r2SCAN with HSE06's shift predicts that amorphous Ge25Te55S20 (remark: a learned potential made the glass) has an optical constant n at 1550 nm of 3.703.
r²SCAN gives ScMn6P4 (scandium manganese phosphide) (No. 187) an elastic constant C11 of 247 GPa, an elastic constant C12 of 58.6 GPa, an elastic constant C13 of 65.6 GPa, an elastic constant C33 of 203 GPa and an elastic constant C44 of 98.5 GPa.
HSE gives a neutral silicon-on-germanium antisite defect (SiGe) (next to 7 Ge, 2 Si, 2 Ti and 3 W) in WTiSiGe3 (No. 5) (calculated in a cell of 36 atoms) a density of states within about 0.4 eV of the Fermi energy of 0.270 states/eV per atom.
HSE predicts that CuHg2GaSe4 (copper mercury gallium selenide) (No. 40) (remark: doubtful: it includes the strain energy of another functional's geometry) has an energy relative to the ordered I-4 structure of 7.278 meV per atom.
Experiment gives SiO2 (amorphous) an electron mass of 0.5 m_e (film, tunnelling effective mass, thermally grown thin oxide, Fowler-Nordheim tunnelling). r²SCAN gives moganite (SiO2) (No. 15) (+3% uniaxial deformation along [100], cell otherwise fixed) an electron effective mass of 0.50 m₀.
HSE06+D3 gives Mg2Al2S3Te2 (No. 164) (biaxial ε∥ = -2.4%, (0001) plane) a lowest zone-centre optic mode frequency (negative when imaginary) of 30.01 cm^-1.
PET-OMAD-S (machine-learned potential) gives Al4N3P (No. 6) (+3% biaxial strain in (001), no Poisson relaxation) a lowest zone-centre optic mode frequency (negative when imaginary) of 165.8 cm^-1.
r²SCAN gives the (1 0 0) Co2Ge3O8 surface (No. 12) (14.3 Å thick film) an E_vac − E_CBM of 3.87 eV.